Simulation summary

| Formula | Symmetry | Theory | Result | experiment |
|---|---|---|---|---|
| InTi3Zn | C2/m, No. 12 | r²SCAN | E above hull 72 meV atom⁻¹; energy of cohesion 3.76 eV atom⁻¹; N(E_F) 0.62 per eV per atom; Sommerfeld parameter γ from the bare DOS at E_F 7.30 mJ/(mol K²); density 6.17 g cm⁻³ | - |
| Ge2LaPt3 | C2/m, No. 12 | r²SCAN | E above hull 14 meV atom⁻¹; energy of cohesion 5.71 eV atom⁻¹; N(E_F) 0.51 per eV per atom; Sommerfeld parameter γ from the bare DOS at E_F 7.20 mJ/(mol K²); density 12.96 g cm⁻³; ΔH_f (incl. SOC) -0.895 eV atom⁻¹ | - |
| Co3GeY2 | R-3m, No. 166 | r²SCAN | E above hull 166 meV atom⁻¹; energy of cohesion 4.67 eV atom⁻¹; N(E_F) 0.68 per eV per atom; Sommerfeld parameter γ from the bare DOS at E_F 9.60 mJ/(mol K²); density 7.13 g cm⁻³ | - |
| CdI2-type I2V | - | r2SCAN+U+rVV10 | heat capacity at 50 K and constant volume 34.5 J/(mol K); heat capacity at 100 K and constant volume 57.3 J/(mol K); heat capacity at 200 K and constant volume 69.3 J/(mol K); heat capacity at 298 K and constant volume 72.3 J/(mol K); heat capacity at 600 K and constant volume 74.1 J/(mol K); heat capacity at 1000 K and constant volume 74.7 J/(mol K) | heat capacity 74.8 J/(mol K) (298.15 K) |
| SrRhIrGe2 | F222 | PBEsol+DMFT | electronic specific heat coefficient C_el/T 3.050 mJ/(mol K²) | - |
| BaPbTe2 | R-3m, No. 166 | PET-OMAD-S (machine-learned potential) | lowest optical-branch frequency at the BZ center (negative for an imaginary mode) 48.93 1/cm; isotropically averaged linear thermal expansion coefficient (TEC) at 300 K 24.91 ppm/K; mode-averaged Grüneisen parameter at T = 300 K 2.325; molar heat capacity at constant pressure and 300 K 103.84 J/(mol K); S at 298.15 K 215.12 J/(mol K) | - |
| PtRh2Y | R-3m, No. 166 | r²SCAN | E above hull 0.0 meV atom⁻¹; energy of cohesion 5.94 eV atom⁻¹; N(E_F) 0.45 per eV per atom; Sommerfeld parameter γ from the bare DOS at E_F 4.24 mJ/(mol K²); density 11.65 g cm⁻³; ΔH_f (incl. SOC) -0.766 eV atom⁻¹ | - |
| AlO21Si6Y5 | C2, No. 5 | a learned potential, harmonic, at constant volume, without any electrons' part, on a structure that the potential relaxed and DFT didn't | harmonic heat capacity at 298 K by a learned potential 548 J/(mol K) | - |